Formula	Space group	Method	Direct absorption onset at α = 1 μm⁻¹ [eV]	Theoretical absorption onset relative to the band gap [eV]	Direct absorption onset at α = 10 μm⁻¹ [eV]	Optical absorption coefficient for vertical transitions at a wavelength of 589 nm [per μm]	Ideal solar conversion efficiency of a 0.5 micron thick PV cell without phonon-assisted absorption [%]
CeAs2O6F2	P-3m1	r²SCAN+rVV10 shifted to the HSE06 gap	3.77	0.21	3.93	0.00	0.3